First-principles data

According to HSE06, NaLiWO4 (space group R-3) has a unit cell volume (hexagonal axes, 126 atoms) of 2005 Å³ and a volume per atom of 15.91 Å³. According to r²SCAN, TaWCr2 (space group Fm-3m) has a cell volume (16 atoms) of 225.5 Å³. At the PET-MAD-S 1.6 (machine-learned potential) level, LaPd3Ge (space group Imma) shows a cell volume of 399.8 Å³ and a number of formula units Z of 4. At the PBEsol level, B2 IrLu shows a unit-cell volume (Z = 1) of 36.45 Å³. At the r2SCAN+U level, perovskite MnVO3 (space group Pnma) shows a volume of the conventional unit cell of 200.0 Å³ and a number of atoms in the cell of 20. At the MACE-MPA-0+D3(BJ) (machine-learned potential) level, cubic K<sub>2</sub>NbO<sub>6</sub>Ta (space group Fm-3m, #225) shows a unit-cell volume of 519.9 Å³ and a number of formula units Z of 4. At the r²SCAN level, cubic BaPPt (space group P2<sub>1</sub>3, #198) shows a cell volume (12 atoms) of 283.7 Å³. According to r²SCAN, LaCu2O4 (space group Cmmm) has a unit cell volume (Z = 2) of 187.5 Å³ and a volume per atom of 13.39 Å³. At the PBEsol level, RbAg3Te2 (space group P-3m1) shows a volume of the conventional unit cell of 206.0 Å³ and a number of atoms in the cell of 6. According to r2SCAN+U, Cu2CoB2O6 (space group P21/c) has a unit cell volume of 439.1 Å³ and a number of formula units Z of 4. According to r2SCAN+rVV10, monoclinic SSe<sub>4</sub>Sn<sub>3</sub> (space group C2/m, #12) has a unit cell volume of 1040 Å³ and a number of atoms in the cell of 32. At the r²SCAN level, rhombohedral Ac<sub>2</sub>GeMgO<sub>6</sub> (space group R-3, #148) shows a cell volume V (hexagonal axes, Z = 3) of 367.8 Å³.